Cd2YAsO6 [R3] was studied in PBEsol, where its atomic volume equals 12.0 Å³ per atom. Rb5Sb2P2 [C2/m] was studied in r²SCAN, where its net magnetization equals 0.00 μB per atom. MgY3O [Pm-3m] was studied in r²SCAN with the coupling to phonons, where its Sommerfeld coefficient γ (r2SCAN, SOC-corrected where applicable) equals 6.21 mJ/(mol K²). Within BEEF-vdW, Ir5Ca [P6/mmm] is found to have a calculated electronic band gap of 0.00 eV. Within r²SCAN, Nb2TaTi [F-43m] is found to have a Ti magnetic moment of 0.71 μB and a Ta magnetic moment of 0.20 μB. Al6Ni5 [Immm] was studied in PET-OMat-S (machine-learned potential), where its bulk modulus K equals 141 GPa. Within r²SCAN, FeAuSb4 [P2/m] (remark: metallic, and in good metals electrons carry most of the heat) is found to have a K/μ of 1.95, a vl of 3.85 km/s, a shear-wave speed cs of 2.12 km/s, a mean sound velocity vm of 2.36 km/s, a T_Debye of 245 K and a κL,min of 0.54 W/(m·K). Within r²SCAN+U and HSE06, Sn2FeZnO6 [P1] (remark: signs depend on the cell's orientation) is found to have a piezoelectric matrix element e31 (stress-charge form) of -0.29 C/m², a piezoelectric matrix element e32 (stress-charge form) of -0.42 C/m², a piezoelectric matrix element e33 (stress-charge form) of -0.39 C/m², a piezoelectric matrix element e34 (stress-charge form) of -0.01 C/m², a piezoelectric matrix element e35 (stress-charge form) of -0.24 C/m² and a piezoelectric matrix element e36 (stress-charge form) of -0.01 C/m². Within r²SCAN, TmTiGe [P4/nmm] is found to have a modulus of rigidity (G) of 62.8 GPa, a Young's modulus (Y) of 155 GPa, a Poisson's coefficient ν of 0.24, a mass per unit volume of 7.90 g cm⁻³, a B of 97.8 GPa and an AU of 0.67. The 119Sn Mössbauer spectrum of La5Ga4SnSb10 [P1] was studied in r²SCAN+rVV10, where its average isomer shift relative to CaSnO3 or SnO2 equals 2.22 mm/s. Ca4SeS3 [P2/c] was studied in r²SCAN, where its K/μ equals 1.43, its vl equals 6.24 km/s, its shear-wave speed cs equals 3.76 km/s, its mean sound velocity vm equals 4.15 km/s, its T_Debye equals 430 K and its κL,min equals 0.92 W/(m·K). Within r²SCAN+rVV10, Au(001) on SnO2-ended BaSnO3(001) (cubic perovskite structure) (remark: this method failed a lab check: a work of adhesion's change between two substrates) is found to have a work of interfacial separation per unit area of 1.18 J/m2, an interfacial work of adhesion (bounded above by 2γ of the metal) of 1.18 J/m2 and an angle of contact of 99 degrees. NiPd2RhFe4 [P4/mmm] was studied in OFR2, where its density of states N(E) averaged over approximately EF ± 0.2 eV equals 0.731 states/eV per atom, its electron spin polarization in an energy window around EF equals -44.02 % and its largest local spin magnetic moment μ_spin equals 2.866 μB. Within r²SCAN+rVV10, ZnRu2La2 [Immm] is found to have an E_form of -0.26 eV atom⁻¹. Sn2InMgBa [I-4m2] was studied in r²SCAN, where its L* equals 80, its CIELAB a* equals -2, its colour coordinate b* equals -1 and its CIELAB chroma C* equals 2. Ir2SnNa2S6 [C2/m] was studied in r²SCAN, where its E_form equals -0.83 eV atom⁻¹. Within r²SCAN, Au5Ag2Pt4 [P-1] is found to have a ρλ product along the least favorable axis of 16.4 ×10⁻¹⁶ Ω m². Within r²SCAN+rVV10, NaTlPaCl6 [P-31c] is found to have an E_hull of 18 meV atom⁻¹, an atomization energy per atom of 4.04 eV atom⁻¹, a mass per unit volume of 3.91 g cm⁻³ and a DFT+SOC formation energy of -1.998 eV atom⁻¹. When CaB2O4 (Pbcn) is measured, the formation enthalpy is -2031 kJ/mol (orthorhombic). Within r²SCAN, CaB2O4 [Pbcn] is found to have an E_form of -2.91 eV atom⁻¹. Within r²SCAN, Fe3Mo [Fm-3m] is found to have a real part of the relative permittivity at 633 nm of 6.2 and an ε2 at 633 nm of 27. Within r²SCAN+rVV10, a pair of As_In and In_As antisite defects in In4As3P [P-43m] (charge: 0) is found to have an antisite pair formation energy (nearby sites) of 3.01 eV. Within HSE06, AgCs5P2 [P63/mmc] is found to have a calculated Eg (direct) of 1.17 eV and a calculated band gap including spin-orbit coupling of 0.79 eV. an AuPdYMg(110) slab [F-43m] (d_slab = 4.8 Å) was studied in HSE06, where its density of states N(E) averaged over approximately EF ± 0.2 eV equals 0.432 states/eV per atom. Within r²SCAN, Sc2PdGa [P4/mmm] is found to have a ⟨q_Bader⟩(Sc) of 1.51 e, a ⟨q_Bader⟩(Pd) of -1.69 e and a ⟨q_Bader⟩(Ga) of -1.34 e. Within r²SCAN, Ca3RhGa3Ge2 [P-62m] is found to have a mean atoms-in-molecules (AIM) basin volume for Ca of 13.5 Å^3, a mean atoms-in-molecules (AIM) basin volume for Rh of 24.3 Å^3, a mean atoms-in-molecules (AIM) basin volume for Ga of 19.4 Å^3 and a mean atoms-in-molecules (AIM) basin volume for Ge of 28.7 Å^3. Within HSE06, PtIrNi2Al4 [Pmm2] (remark: doubtful: it includes the strain energy of another functional's geometry) is found to have an E_form of -0.92 eV atom⁻¹. CaLa2YSe4 [P2/m] was studied in r²SCAN+rVV10, where its main component Vzz of the EFG tensor at Ca equals 0.17 ×10²¹ V/m², its Ca quadrupolar asymmetry parameter ηQ equals 0.22, its magnitude of the Ca quadrupole coupling constant equals 0.172 MHz, its maximum calcium nuclear quadrupole resonance (NQR) frequency equals 0.037 MHz, its main component Vzz of the EFG tensor at Y equals 0.42 ×10²¹ V/m² and its Y quadrupolar asymmetry parameter ηQ equals 0.94. Within r²SCAN+rVV10 with HSE06 band edges, aluminum titanate (010) [Cmcm] covered by SrTl(110) [Pm-3m] (remark: this method failed a lab check: a barrier's change between two metals on one substrate) is found to have a Schottky barrier Φn of 0.422 eV and a Schottky barrier Φp of 4.30 eV. Within r²SCAN+rVV10, V2PdS6 [C2/m] is found to have a modulus of rigidity (G) of 27.8 GPa, a Young's modulus (Y) of 70.2 GPa, a Poisson's coefficient ν of 0.26, a mass per unit volume of 4.21 g cm⁻³, a B of 38.3 GPa and an AU of 3.6. Within SCAN+rVV10, In3ZrHf2Mg6 [C2/m] is found to have a density of states N(E) averaged over approximately EF ± 0.4 eV of 0.432 states/eV per atom. Within r²SCAN, Pt4SeS3 [P-4m2] is found to have an electron Fröhlich parameter αe of 0.211, a polaron binding energy E_pol (electron) of 3.1 meV, a polaronic electron mass of 1.0 m_0, a hole Fröhlich coupling constant of 0.210 and a binding energy E_pol of a hole polaron of 3.1 meV. Within HSE06+BSE, cubic Cs2NaAlF6 [Fm-3m] (-2% biaxial strain in the (001) plane) is found to have an Eb^exc of the direct-exciton ground state of 1.338 eV and a refractive index at 589 nm including excitonic effects of 1.556.